According to r²SCAN, K (Im-3m) has an electron-phonon coupling strength λ of 0.099 and an electron mean free path at 300 K of 67.90 nm. In experiments on it, the electron–phonon coupling constant is 0.13 (empirical, from tunnelling, Tc and specific heat).
At the PET-OMat-S (machine-learned potential) level, dolomite (CaMgC₂O₆) (ε_biax = -3% in the (0001) plane) shows an E(ε) − E(0) of 12.76 meV/atom and a mean biaxial stress (tension positive) of -6.239 GPa.
At the HSE level, FeF₄ (iron tetrafluoride) (P2₁/c, no. 14) shows a decrease in HSE06 E_g on switching to the FM configuration of 1.13 eV and a HSE06 energy gap of the FM spin configuration of 2.18 eV.
At the r2SCAN+U level, CuCo3O4 (Cmce) shows a saturation magnetization of 0.00 T and an energy of the lowest non-ferromagnetic order relative to the ferromagnetic state of -55 meV per magnetic atom.